Computed values

We ran DFT-PBEsol on Nb2B in No. 164 (lattice fixed to that of Nb2C) and found that its ρ_ab (phonon-limited, 300 K) is 17.68 μΩ·cm, its phonon contribution to the c-axis resistivity at 300 K is 37.15 μΩ·cm, its λ_e-ph is 0.518 and its average distance an electron travels between collisions at 300 K is 5.015 nm.